Computed values

- LaNdB4C4 (P4/m): MACE-MPA-0 (machine-learned potential) unit cell volume (Z = 1) 112.1 Å³
- Cu2CdSnS2Se2 (Pc): DFT (r2SCAN) unit cell volume 365.2 Å³, number of atoms in the cell 16
- In3GaP4 (R-3m): PET-MAD-S 1.6 (machine-learned potential) unit cell volume (hexagonal axes) 472.9 Å³, number of atoms in the cell 24, volume per atom 19.70 Å³
- PtTa2Ti (Ama2): PET-OMAD-S (machine-learned potential) unit cell volume (16 atoms) 262.1 Å³, volume per atom 16.38 Å³
- CuAu-ordered Al0.5Ga0.5N: DFT (PBEsol) unit cell volume 43.66 Å³, number of atoms in the cell 4
- tantalum phosphide (I4_1md): PET-MAD-S 1.6 (machine-learned potential) unit cell volume 125.5 Å³, number of formula units Z 4, volume per atom 15.68 Å³
- C7H13N3O3 (P21): r2SCAN+rVV10 unit cell volume (52 atoms) 434.2 Å³
- lithium metaborate (P2_1/c): PET-OMAD-S (machine-learned potential) unit cell volume 148.7 Å³, number of formula units Z 4
- indium nitride (P6_3/mmc): GFN1-xTB (tight binding) unit cell volume (Z = 2) 60.74 Å³, volume per atom 15.18 Å³
- Ni2HfCa (P4/mmm): AM05 unit cell volume 69.61 Å³, number of atoms in the cell 4, volume per atom 17.40 Å³
- double perovskite cesium sodium yttrium chloride: PET-OMat-S (machine-learned potential) unit cell volume (40 atoms) 1296 Å³
- ScCu32Sr15O31N (Pmm2): B3LYP unit cell volume 1226 Å³, number of formula units Z 1
- Sr3O5H4 (R-3m): vdW-DF-cx unit cell volume (hexagonal axes, Z = 3) 476.6 Å³, volume per atom 13.24 Å³
- Ag2RhTi (I4/mmm): OFR2 unit cell volume 122.8 Å³, number of atoms in the cell 8, volume per atom 15.35 Å³
- AlYC (Cmcm): DFT (r2SCAN) unit cell volume (Z = 4) 214.9 Å³
- TbTlS2 (P6_3/mmc): r2SCAN+rVV10 unit cell volume (Z = 2) 206.9 Å³
- SnGaLiSe4 (Aem2): DFT (PBEsol) unit cell volume 717.9 Å³, number of formula units Z 4, volume per atom 25.64 Å³
- Cu2MgSiS3Se (Cm): hybrid DFT (HSE06) unit cell volume (16 atoms) 314.9 Å³, volume per atom 19.68 Å³
- Fe12Lu2P7 (P-6): DFT (r2SCAN) unit cell volume (21 atoms) 258.1 Å³
- AlSiCN (P3m1): DFT (PBEsol) unit cell volume (Z = 1) 41.66 Å³
- In2Mg (I4/mmm): hybrid DFT (HSE06) unit cell volume 146.2 Å³, number of formula units Z 2
- Al2ScCNO (R-3m): DFT (LDA) unit cell volume (hexagonal axes) 390.8 Å³, number of formula units Z 6
- MnBa2B6O12 (R-3): r2SCAN+U unit cell volume (hexagonal axes) 742.1 Å³, number of atoms in the cell 63, volume per atom 11.78 Å³
- RhWV2 (P4/mmm): BLYP unit cell volume 59.65 Å³, number of formula units Z 1